Computed values

compound & symmetry & case & theory & remark & result \\
\hline
Al2S2IBr & Cm & +1.2% shear strain between [010] and [100] & rev-vdW-DF2 & - & E(ε) − E(0) 0.105 meV per atom; τ 0.099 GPa \\
SrBiFeNbO6 & R3 & - & PET-OMat-S (machine-learned potential) & - & frequency of the lowest Γ-point optical mode (negative values denote imaginary frequencies) 93.18 cm-1 \\
ZnIn$_2$Te$_2$S$_2$ & P1 & - & r2SCAN and r2SCAN+rVV10 & signs depend on the cell's orientation & Pockels coefficient r$_{42}$ 1.04 pm/V; Pockels coefficient r$_{23}$ 1.04 pm/V; Pockels coefficient r$_{53}$ 1.03 pm/V; Pockels coefficient r$_{22}$ 0.90 pm/V; Pockels coefficient r$_{11}$ 0.83 pm/V; Pockels coefficient r$_{12}$ -0.57 pm/V \\
C$_{36}$H$_{16}$N$_4$O$_2$ & P-1 & - & r2SCAN+rVV10 & - & conduction-band effective mass 2.90 m_e \\
TiPdAs & P-62m & - & DFT (r2SCAN) & - & ρ × λ (worst axis) 222 ×10⁻¹⁶ Ω m² \\
K$_3$BP$_2$ (110) surface & C2/c & film thickness 18.5 Å & DFT (LDA) & - & E$_{vac}$ − E$_{CBM}$ 1.76 eV \\
AuSnSbTe$_3$ (010) surface & P2$_1$/m & film thickness 4.3 Å & DFT (r2SCAN) & - & surface ionization potential (IP) 4.97 eV \\
PbTeSe (Se fraction 0.629) & Fm-3m & random mixed crystal & r2SCAN+rVV10 & - & mixing energy 13.9 meV per atom; regular-solution interaction parameter 0.119 eV per shared site; D$_{calc}$ 8.19 g/cm3; deviation from Vegard's law, (V − V$_{Vegard}$)/V$_{Vegard}$ 0.1 % \\